Simulation summary

At the r²SCAN level, orthorhombic YNi<sub>2</sub>Al intermetallic (space group Pmmn) shows a plasma frequency of 4.49 eV, a rms Fermi velocity of 4.54 ×10⁵ m/s, a resistivity times mean free path of 12.1 ×10⁻¹⁶ Ω m², a lowest plasma frequency of 3.01 eV, a highest plasma frequency of 5.36 eV and a resistivity times mean free path along best axis of 9.30 ×10⁻¹⁶ Ω m². According to HSE, triclinic In<sub>4</sub>Si<sub>3</sub>GeO<sub>14</sub> (space group P1) (remark: doubtful: the cell and its end members may not have kept one structure) has an energy of mixing from In2Si2O7 and In2Ge2O7 in the P21/c structure of 3.917 meV/atom. At the r²SCAN with HSE06 band edges level, Mg<sub>In</sub> in orthorhombic lanthanum indium oxide (space group Pnma) shows a zero phonon line (electron capture at charge 0) of 3.70 eV, a relaxation energy (electron capture at charge 0) of 0.91 eV, a mean phonon energy (electron capture at charge 0) of 46 meV, a lower bound on the Huang Rhys factor (electron capture at charge 0) of 19.7, a classical barrier to nonradiative capture (electron capture at charge 0) of 2.12 eV and an emission peak if radiative (electron capture at charge 0) of 2.78 eV. According to HSE, triclinic LaP<sub>5</sub>O<sub>14</sub> (lanthanum ultraphosphate) (space group P1) has a calculated band gap of 7.48 eV. At the r²SCAN+SOC level, PbVI4 (space group C2/m) shows a magnetic anisotropy energy of 0.024 meV per magnetic atom and a spin magnetisation of 0.15 T. At the HSE level, Ca2RhNiZn (space group Imm2) shows an energy of formation of -0.38 eV per atom. At the r²SCAN level, rhombohedral Ga<sub>3</sub>AlBAs<sub>5</sub> (space group R3m) (constrained to the Ga<sub>3</sub>AlBP<sub>5</sub> lattice) shows a calculated band gap of 0.54 eV. At the r²SCAN level, tetragonal Rh<sub>2</sub>IrPt<sub>9</sub> intermetallic (space group P4/mmm) shows a bulk modulus of 265 GPa.